Computed values

r²SCAN gives monoclinic LiGdP$_{4}$O$_{12}$ [No. 15] a shear elastic modulus of 37 GPa and a tensile modulus of 92 GPa.

r²SCAN with HSE06 band edges gives O vacancy in Sr2ZrO4 [Pbam] (site 4g at 0.21 0.05 0, in the growth that favours it most) (remark: further charges may be stable) a formation energy (E$_{F}$ = E$_{g}$/2) of -1.43 eV.